| Compound | Symmetry | Theory | Result |
|---|---|---|---|
| UIn2Br6 | No. 14 | r2SCAN+U | hole mass (at 24° from [101]) 2.5 m_e; hole mass (at 9° from [10−1]) 4.0 m_e; hole mass (along b) 9.8 m_e |
| HfLiCsSe3 | No. 11 | r2SCAN+rVV10 | hole mass (along b) 0.45 m_e; hole mass (along [101]) 0.78 m_e; hole mass (at 4° from [10−1]) 12 m_e |